Task: estimate the r²SCAN result for hexagonal TiAgAl₆ in P6̄m2.
Answer: unscreened Drude plasma energy 5.31 eV, minimum principal-axis bare plasma energy ħω_p,min 4.22 eV, energy of the lowest plasmon mode 16.04 eV, −ε′/ε″ (633 nm) 0.13, percentage of solar radiation absorbed by an opaque slab 32 % and light transmittance τv of a 10 nm layer 12 %

Task: estimate the r²SCAN result for monoclinic BaAgGa in C2/m.
Answer: unscreened Drude plasma energy 2.96 eV, minimum principal-axis bare plasma energy ħω_p,min 1.97 eV, energy of the lowest plasmon mode 8.60 eV, −ε′/ε″ (633 nm) 0.13, percentage of solar radiation absorbed by an opaque slab 46 % and light transmittance τv of a 10 nm layer 34 %

Task: estimate the r²SCAN result for RhIrO4 in I41md.
Answer: unscreened Drude plasma energy 3.25 eV, minimum principal-axis bare plasma energy ħω_p,min 2.93 eV, energy of the lowest plasmon mode 8.19 eV, percentage of solar radiation absorbed by an opaque slab 62 %, light transmittance τv of a 10 nm layer 63 % and bandwidth of hyperbolic dispersion 0.00 eV

Task: estimate the r²SCAN result for MgZr2Cu in P4mm.
Answer: unscreened Drude plasma energy 3.82 eV, minimum principal-axis bare plasma energy ħω_p,min 3.63 eV, energy of the lowest plasmon mode 13.73 eV, −ε′/ε″ (633 nm) 0.31, percentage of solar radiation absorbed by an opaque slab 38 % and light transmittance τv of a 10 nm layer 21 %

Q: What does r²SCAN give for tetragonal Mg₄ZnGa₃ in P4/mmm?
A: The unscreened Drude plasma energy is 8.78 eV, the energy of the lowest plasmon mode is 12.88 eV, the −ε′/ε″ (633 nm) is 5.4, the percentage of solar radiation absorbed by an opaque slab is 13 %, the light transmittance τv of a 10 nm layer is 40 % and the bandwidth of hyperbolic dispersion is 0.00 eV.

Task: estimate the r²SCAN result for Ti4AuSnC2 in P-6m2.
Answer: unscreened Drude plasma energy 3.18 eV, minimum principal-axis bare plasma energy ħω_p,min 2.30 eV, energy of the lowest plasmon mode 15.21 eV, percentage of solar radiation absorbed by an opaque slab 45 %, light transmittance τv of a 10 nm layer 25 % and bandwidth of hyperbolic dispersion 0.00 eV

Task: estimate the r²SCAN result for rhombohedral Li₈CdGa₂ in R3̄m.
Answer: unscreened Drude plasma energy 5.71 eV, energy of the lowest plasmon mode 2.74 eV, transparency window width above the plasmon energy 0.00 eV, −ε′/ε″ (633 nm) 3.2, percentage of solar radiation absorbed by an opaque slab 23 % and light transmittance τv of a 10 nm layer 65 %

Task: estimate the r²SCAN result for La2IrAuGa in P21/m.
Answer: unscreened Drude plasma energy 3.03 eV, minimum principal-axis bare plasma energy ħω_p,min 2.57 eV, energy of the lowest plasmon mode 12.79 eV, percentage of solar radiation absorbed by an opaque slab 43 %, light transmittance τv of a 10 nm layer 27 % and bandwidth of hyperbolic dispersion 0.00 eV

Q: What does r2SCAN+rVV10 give for tetragonal zirconium monotelluride in P4/nmm?
A: The unscreened Drude plasma energy is 2.41 eV, the minimum principal-axis bare plasma energy ħω_p,min is 1.52 eV, the energy of the lowest plasmon mode is 18.23 eV, the percentage of solar radiation absorbed by an opaque slab is 54 %, the light transmittance τv of a 10 nm layer is 33 % and the bandwidth of hyperbolic dispersion is 0.00 eV.

Q: What does r²SCAN give for tetragonal SrNiAuGa₂ in P4/nmm?
A: The unscreened Drude plasma energy is 4.76 eV, the minimum principal-axis bare plasma energy ħω_p,min is 3.27 eV, the energy of the lowest plasmon mode is 12.44 eV, the −ε′/ε″ (633 nm) is 0.83, the percentage of solar radiation absorbed by an opaque slab is 33 % and the light transmittance τv of a 10 nm layer is 33 %.

Task: estimate the r²SCAN result for monoclinic Ca₂PdGa₃ in Cm.
Answer: unscreened Drude plasma energy 4.00 eV, minimum principal-axis bare plasma energy ħω_p,min 2.92 eV, energy of the lowest plasmon mode 12.77 eV, −ε′/ε″ (633 nm) 0.19, percentage of solar radiation absorbed by an opaque slab 40 % and light transmittance τv of a 10 nm layer 23 %

Q: What does r²SCAN give for Tm2Ni3Si5 in Ibam?
A: The unscreened Drude plasma energy is 3.41 eV, the minimum principal-axis bare plasma energy ħω_p,min is 2.77 eV, the energy of the lowest plasmon mode is 18.48 eV, the percentage of solar radiation absorbed by an opaque slab is 45 %, the light transmittance τv of a 10 nm layer is 25 % and the bandwidth of hyperbolic dispersion is 0.00 eV.

Q: What does r2SCAN+rVV10 give for trigonal SbSe₂ in P3̄m1?
A: The unscreened Drude plasma energy is 3.77 eV, the minimum principal-axis bare plasma energy ħω_p,min is 2.96 eV, the energy of the lowest plasmon mode is 0.99 eV, the interband transition threshold is 1.06 eV, the transparency window width above the plasmon energy is 0.07 eV and the percentage of solar radiation absorbed by an opaque slab is 62 %.

Q: What does r²SCAN give for Ta15W in Pm-3m?
A: The unscreened Drude plasma energy is 7.96 eV, the energy of the lowest plasmon mode is 22.12 eV, the −ε′/ε″ (633 nm) is 0.42, the percentage of solar radiation absorbed by an opaque slab is 33 %, the light transmittance τv of a 10 nm layer is 42 % and the mean imaginary dielectric constant ε₂ due to interband transitions at wavelengths of 800 to 2500 nm is 8.4.

Q: What does r²SCAN give for Y3Mg3RhPdCu in P-6?
A: The unscreened Drude plasma energy is 3.29 eV, the minimum principal-axis bare plasma energy ħω_p,min is 2.66 eV, the energy of the lowest plasmon mode is 12.18 eV, the −ε′/ε″ (633 nm) is 0.40, the percentage of solar radiation absorbed by an opaque slab is 35 % and the light transmittance τv of a 10 nm layer is 29 %.

Q: What does r²SCAN give for tetragonal YHf₂Pt₂ in I4/mmm?
A: The unscreened Drude plasma energy is 3.98 eV, the minimum principal-axis bare plasma energy ħω_p,min is 3.80 eV, the energy of the lowest plasmon mode is 13.58 eV, the −ε′/ε″ (633 nm) is 0.00, the percentage of solar radiation absorbed by an opaque slab is 49 % and the light transmittance τv of a 10 nm layer is 33 %.